DFT results

| Compound | Space group | Method | Result |
|---|---|---|---|
| HgLiPO4 | P-421m | DFT (r2SCAN) | electron Frohlich coupling 2.19; electron polaron binding 109 meV; electron polaron mass 0.64 m_e; hole Frohlich coupling 5.35; hole polaron binding 279 meV; mean longitudinal polar phonon 48 meV |
| SnMgBaTe3 | P21/m | r²SCAN+rVV10 and r²SCAN | electron Frohlich coupling 1.84; electron polaron binding 32 meV; electron polaron mass 0.89 m_e; mean longitudinal polar phonon 17 meV |
| AlAsO4 | P3121 | DFT (r2SCAN) | electron Frohlich coupling 1.83; electron polaron binding 146 meV; electron polaron mass 0.71 m_e; mean longitudinal polar phonon 78 meV |
| Ta2Ba2O7 | Cmcm | DFT (r2SCAN) | electron Frohlich coupling 4.06; electron polaron binding 235 meV; hole Frohlich coupling 5.18; hole polaron binding 322 meV; mean longitudinal polar phonon 56 meV |
| C2H6K3O8P | P-1 | r²SCAN+rVV10 and r²SCAN | electron Frohlich coupling 4.04; electron polaron binding 194 meV; electron polaron mass 2.2 m_e; hole Frohlich coupling 26.9; mean longitudinal polar phonon 45 meV |
| CaBiO3 | R3 | DFT (r2SCAN) | electron Frohlich coupling 1.56; electron polaron binding 89 meV; electron polaron mass 0.91 m_e; hole Frohlich coupling 2.74; hole polaron binding 160 meV; hole polaron mass 3.7 m_e |
| GaPTeSe3 | P1 | r²SCAN+rVV10 and r²SCAN | electron Frohlich coupling 0.756; electron polaron binding 16 meV; electron polaron mass 0.67 m_e; hole Frohlich coupling 0.793; hole polaron binding 17 meV; hole polaron mass 0.68 m_e |
| vacancy-ordered double perovskite rubidium hexachlorozirconate | - | r²SCAN+rVV10 and r²SCAN | electron Frohlich coupling 7.96; hole Frohlich coupling 7.27; mean longitudinal polar phonon 22 meV |
| NaC2O3N2H3 | P21/m | DFT (r2SCAN) | electron Frohlich coupling 6.29; hole Frohlich coupling 3.64; hole polaron binding 211 meV; hole polaron mass 4.6 m_e; mean longitudinal polar phonon 56 meV |
| YCa2SbO6 | Pc | DFT (r2SCAN) | electron Frohlich coupling 2.62; electron polaron binding 150 meV; electron polaron mass 0.87 m_e; mean longitudinal polar phonon 55 meV |
| SnBa3P3 | P21/c | r²SCAN+rVV10 and r²SCAN | electron Frohlich coupling 1.48; electron polaron binding 35 meV; electron polaron mass 0.94 m_e; hole Frohlich coupling 1.31; hole polaron binding 31 meV; hole polaron mass 0.67 m_e |
| K3SbO3 | P213 | DFT (r2SCAN) | electron Frohlich coupling 6.30; hole Frohlich coupling 19.2; mean longitudinal polar phonon 36 meV |
| Sr3AsP | P21/c | r²SCAN+rVV10 and r²SCAN | electron Frohlich coupling 0.805; electron polaron binding 21 meV; electron polaron mass 0.27 m_e; mean longitudinal polar phonon 26 meV |
| YAgF4 | P4/mmm | DFT (r2SCAN) | electron Frohlich coupling 3.48; electron polaron binding 179 meV; electron polaron mass 1.2 m_e; mean longitudinal polar phonon 49 meV |
| La2Ti2O7 (lanthanum dititanate) | Cmc21 | DFT (r2SCAN) | electron Frohlich coupling 4.03; electron polaron binding 274 meV; mean longitudinal polar phonon 66 meV |
| Ca2Zr3O8 | C2/m | DFT (r2SCAN) | electron Frohlich coupling 3.14; electron polaron binding 243 meV; electron polaron mass 2.4 m_e; mean longitudinal polar phonon 75 meV |